Calculated properties

Calculations on Li2KICl2 (I-42m) with PBEsol yield a static dielectric constant of 7.
Calculations on rhombohedral CaMn(BO3)2 (R-3, no. 148) with r2SCAN+U and HSE06 yield a static dielectric constant of 10.
With r2SCAN and HSE06, we obtain for trigonal AgMoTeO6 (P-31c, no. 163) a static dielectric constant of 13.
With HSE06+D3, we obtain for Er3Ga5O12 (Ia-3d) a static dielectric constant of 12.